η-W₃Ni₃C, compare: mixture / PBEsol against the same mixture / E(compound) − E(competing-phase mixture) in PBEsol: 61 meV per atom
UB6 [Pm-3m], compare: mixture / PBEsol against the same mixture / E(compound) − E(competing-phase mixture) in PBEsol: 149 meV per atom
SrBi [P6₃/mmc], compare: mixture / PBEsol against the same mixture / E(compound) − E(competing-phase mixture) in PBEsol: 23 meV per atom